[r2SCAN] FeCo6Ga in P-6m2, hexagonal: net magnetic moment = 1.64 μB/atom
[r2SCAN] B2TeO6 in R-3, rhombohedral: formation energy = -1.79 eV/atom
[r2SCAN] Y2Ta4Al3N3 in C2/c, monoclinic: states at the Fermi level = 0.43 per eV per atom
[PBEsol] Mg2Cd2SSe2Te in Amm2, orthorhombic: formation energy = -0.82 eV/atom
[r2SCAN] Sc3CSb in Pm-3m, cubic: plasma frequency = 4.12 eV, rms Fermi velocity = 4.53 ×10⁵ m/s, resistivity times mean free path = 13.5 ×10⁻¹⁶ Ω m²
[evGW@r2SCAN] KNa2SbSeS3 in Cm, monoclinic: calculated band gap = 4.44 eV
[r2SCAN+rVV10] Ba2Ni2Ge in R-3m: permittivity at 633 nm (ε1) = -0.26, permittivity at 633 nm (ε2) = 10
[GAM] Mg4Se3S in P-43m, cubic: volume = 26.3 Å³/atom